First-principles data

Within r2SCAN+rVV10, Cs₂PdI₂Cl₄ (I4/mmm) is found to have an I quadrupolar coupling magnitude of 2035 MHz, a highest pure quadrupole resonance frequency of iodine of 611 MHz, a Cl-site Vzz of 19.7 ×10²¹ V/m², an EFG asymmetry parameter η at the Cl site of 0.04, a Cl quadrupolar coupling magnitude of 39.0 MHz and a highest pure quadrupole resonance frequency of chlorine of 19.5 MHz.